First-principles data

Crystal & Symmetry & Case & Theory & Electron work function [eV] \\
\hline
LiTa3N4 & P-3m1 & (0001) surface & r²SCAN & 1.87 \\